First-principles data

Calculations on V4Fe5Ge [P4/mmm] with LDA yield a theoretical band gap of 0.00 eV.